Computed values

a WSi2N4/MoxW1−xS2 (x = 0.25) van der Waals heterostructure was studied in r2SCAN+rVV10 with HSE06 band edges (remark: this method failed a lab check: barrier for holes), where its valence band discontinuity ΔEv (positive if higher in Mo0.25W0.75S2) equals -0.284 eV.
a PbFI/WTe2 van der Waals heterostructure was studied in r2SCAN+rVV10 with HSE06 band edges (remark: this method failed a lab check: barrier for holes), where its valence band discontinuity ΔEv (positive if higher in WTe2) equals 2.278 eV.
Within r2SCAN+rVV10 with HSE06 band edges, a MoSeS/PdSe2 van der Waals heterostructure (remark: this method failed a lab check: barrier for holes) is found to have a valence band discontinuity ΔEv (positive if higher in PdSe2) of 0.290 eV.
Within r2SCAN+rVV10 with HSE06 band edges, a PbI2/GeSe van der Waals heterostructure (remark: this method failed a lab check: barrier for holes) is found to have a valence band discontinuity ΔEv (positive if higher in GeSe) of 1.81 eV.
Within r2SCAN+rVV10 with HSE06 band edges, LaOCl on MoO3 (remark: this method failed a lab check: barrier for holes) is found to have a valence band discontinuity ΔEv (positive if higher in MoO3) of -1.55 eV.
a GaGeTe/HfS2 van der Waals heterostructure was studied in r2SCAN+rVV10 with HSE06 band edges (remark: this method failed a lab check: barrier for holes), where its valence band discontinuity ΔEv (positive if higher in HfS2) equals -1.45 eV.
Within r2SCAN+rVV10 with HSE06 band edges, a WTeS/ZrS2 van der Waals heterostructure (remark: this method failed a lab check: barrier for holes) is found to have a valence band discontinuity ΔEv (positive if higher in ZrS2) of -0.930 eV.
Within r2SCAN+rVV10 with HSE06 band edges, a ZnPS3/SnS van der Waals heterostructure (remark: this method failed a lab check: barrier for holes) is found to have a valence band discontinuity ΔEv (positive if higher in SnS) of 1.69 eV.